First-principles data

Task: estimate the MS-B86bl result for Cu2NiSn [P4/mmm, no. 123].
Answer: unit cell volume 53.58 Å³, number of formula units Z 1 and volume per atom 13.40 Å³